Calculated properties

Formula & Symmetry & Method & Result \\
\hline
monoclinic Pt$_{3}$Ag$_{2}$Cu$_{2}$ & C2/m, monoclinic & EAM (force field) & volume of the conventional unit cell 197.8 Å³; number of formula units Z 2 \\
trigonal Nb$_{6}$C$_{5}$S & P-31m, trigonal & SevenNet-0 (machine-learned potential) & conventional cell volume (12 atoms) 148.5 Å³ \\
3R-NbS$_{2}$ & R3m, rhombohedral & PBE+D3(BJ) & cell volume (hexagonal axes, 9 atoms) 167.2 Å³; volume per atom 18.58 Å³ \\
monoclinic Sc$_{6}$Pt$_{2}$C & P2$_{1}$/c, monoclinic & DFT (r2SCAN) & conventional cell volume (18 atoms) 349.4 Å³ \\
tetragonal Cs$_{4}$OBr$_{2}$ & I4/mmm, tetragonal & DFT (PBEsol) & volume of the conventional unit cell 585.5 Å³; number of formula units Z 2 \\
Ag3AuTeSe & R3 & DFT (PBEsol) & conventional cell volume (hexagonal axes, Z = 3) 411.2 Å³; volume per atom 22.84 Å³ \\
orthorhombic MnIn$_{2}$F$_{6}$ & Pnma, orthorhombic & r2SCAN+U & unit cell volume 598.3 Å³; number of atoms in the cell 36 \\
lonsdaleite (C) & - & mBEEF & unit-cell volume 22.50 Å³; number of atoms in the cell 4 \\